Simulation summary

AlSiP in P3m1 / MS2 / unit cell volume 122.9 Å³ / number of formula units Z 2